Calculated properties

compound, symmetry, functional, volume of the unit cell [Å³], number of formula units Z, volume per atom [Å³]
NaMn2MoF8, "Cmmm, orthorhombic", r²SCAN+U, 325.9, 2, 13.58